First-principles data

Calculations on CsYMnCl$_6$ (#149) with r²SCAN+U+rVV10 yield a site moments (Mn) of 4.51 μB.

With r²SCAN+rVV10, we obtain for C$_{12}$H$_{18}$O$_2$S (#2) an energy above hull of 170 meV/atom, a cohesive energy of 4.50 eV/atom and a density of 1.39 g/cm³.

With r²SCAN, we obtain for Ce2UTaN4 (P2/m) a volume of 13.9 Å³/atom.

Calculations on Cu$_2$InGaS$_4$ (#121) with GW (G0W0@r²SCAN) yield a quasiparticle weight at valence top of 0.70 and a quasiparticle weight at conduction bottom of 0.78.

Calculations on lithium at the magnesium position in MgPt$_3$O$_6$ (#65) (on 1 of 4 sublattice sites) with r²SCAN+rVV10 yield a substitution energy of 2.39 eV.

With r²SCAN, we obtain for ordered Mg$_{0.8}$Cd$_{0.2}$S (#87) a bulk modulus of 80 GPa.

With r²SCAN, we obtain for CrIr$_2$Zn$_2$ (#139) an energy of formation of -0.24 eV/atom.

Calculations on CaZn$_2$Ga$_3$ (#191) with r²SCAN yield an interband ε2 (3 eV) of 15 and an interband ε2 (5 eV) of 3.5.